{"compound": "B2 Ca1 H16 N4", "space_group": "#12", "method": "r2SCAN+rVV10", "absolute value of eQV_zz/h at the boron nucleus [MHz]": 0.290, "highest-frequency B NQR line [MHz]": 0.165, "electric field gradient Vzz at N [×10²¹ V/m²]": -10.3, "quadrupole asymmetry parameter for nitrogen": 0.81, "absolute value of eQV_zz/h at the nitrogen nucleus [MHz]": 5.08, "highest-frequency N NQR line [MHz]": 4.83}